Calculated properties

r2SCAN+rVV10 run on ScNiSb(110)/ZnTe(110) stack finished: work of separation = 1.71 J/m², shortest distance across = 2.60 Å, interface dipole = 0.00 eV
r2SCAN+rVV10 run on rhombohedral Ga2O3(10-11)/Ca3SnO(100) stack finished: work of separation = 1.96 J/m², shortest distance across = 1.86 Å, interface dipole = 2.82 eV
r2SCAN+rVV10 run on CuAlSe2(110)/Rb2Se(110) stack finished: work of separation = 0.789 J/m², shortest distance across = 2.33 Å, interface dipole = 2.32 eV
r2SCAN+rVV10 run on Rh(111)/SrV2O6(001) stack (remark: this method failed a lab check: work of separation) finished: work of separation = 1.20 J/m²
r2SCAN+rVV10 run on MoO3(100)/trigonal Si3N4(10-10) stack finished: work of separation = 1.21 J/m², shortest distance across = 1.63 Å, interface dipole = 0.89 eV
r2SCAN+rVV10 run on P-6m2 WN(0001) on R-3m Sb2Te3(0001) (remark: this method failed a lab check: work of separation) finished: work of separation = 1.93 J/m²
r2SCAN+rVV10 run on P-6m2 TaN(11-20) on Pmmn Ag3Sn(100) finished: work of separation = 2.21 J/m², shortest distance across = 2.86 Å, contact potential = -0.209 eV
r2SCAN+rVV10 run on Fm-3m Ni(111) on P63/mmc Mg(0001) finished: work of separation = 2.91 J/m², shortest distance across = 2.43 Å, contact potential = 1.25 eV